formula & space group & functional & unit-cell volume (10 atoms) [Å³] & volume per atom [Å³] \\
\hline
BaGa4 & I4/mmm & r2SCAN meta-GGA & 223.5 & 22.35 \\